Within DFT-r2SCAN, CaPd2O5 in P-1 is found to have a ρ of 5.33 g/cm3, a formation energy ΔEcp relative to the most competing phases of 20 meV per atom and an E_coh of 4.29 eV per atom. Within DFT-r2SCAN, LaIr₄Ga in P6/mmm is found to have a La 5d projected DOS at the Fermi level (states/eV per La atom) of 0.16, a La 4f projected DOS at the Fermi level (states/eV per La atom) of 0.061, an Ir 5d projected DOS at the Fermi level (states/eV per Ir atom) of 0.73, a Ga 4s projected DOS at the Fermi level (states/eV per Ga atom) of 0.035 and a Ga 4p projected DOS at the Fermi level (states/eV per Ga atom) of 0.14.